Calculated properties

NiRh3As2 (space group Ibam) by r2SCAN -> resistivity times mean free path along worst axis 17.7 ×10⁻¹⁶ Ω m²